Simulation summary

Within DFT (r2SCAN), Zr5Mn4Pt (P4/mmm) is found to have a ρ of 7.69 g/cm3.
MgBeSi2As4 (I-4) was studied in DFT (r2SCAN), where its ρ equals 3.82 g/cm3, its decomposition energy (negative if stable) equals 47 meV per atom and its cohesive energy E_c equals 3.60 eV atom⁻¹.
tetragonal InHfN₂ (P4/mmm) was studied in DFT (r2SCAN), where its ρ equals 10.79 g/cm3, its ⟨d_NN⟩ equals 2.299 Å, its average distance d_avg from Hf to the 6 nearest atoms equals 2.312 Å and its average distance d_avg from In to the 6 nearest atoms equals 2.312 Å.
amorphous Hf₀.₅₈La₀.₄₂O₁.₇₉ was studied in r²SCAN+rVV10 (remark: a learned potential made the glass), where its mass density equals 8.027 g/cm3, its E-modulus equals 108.536 GPa, its avg. CN of cations equals 6.628, its avg. bond length equals 2.285 Å and its formation energy per atom equals -3.764 eV atom⁻¹.
Within DFT (r2SCAN), cubic GaPdBa (P2₁3) is found to have a ρ of 6.36 g/cm3, a decomposition energy (negative if stable) of -33 meV per atom, a cohesive energy E_c of 3.70 eV atom⁻¹ and a density of states at the Fermi energy of 0.64 per eV per atom.
HfZr2C2 (Fddd) was studied in DFT (r2SCAN), where its ρ equals 8.27 g/cm3, its decomposition energy (negative if stable) equals 3 meV per atom, its cohesive energy E_c equals 7.50 eV atom⁻¹ and its density of states at the Fermi energy equals 0.30 per eV per atom.
orthorhombic FeMnGe₂ (Amm2) was studied in DFT (r2SCAN), where its ρ equals 6.86 g/cm3, its decomposition energy (negative if stable) equals 86 meV per atom, its cohesive energy E_c equals 3.95 eV atom⁻¹ and its density of states at the Fermi energy equals 0.29 per eV per atom.
Within DFT (r2SCAN), hexagonal FeHfGe (P6̄2m) is found to have a ρ of 10.91 g/cm3, a decomposition energy (negative if stable) of 21 meV per atom and a cohesive energy E_c of 5.51 eV atom⁻¹.